Simulation summary

Al2BiP in I-42d
functional: DFT-r2SCAN
remark: signs depend on the cell's orientation
second-harmonic coefficient (d14): -35.4 pm/V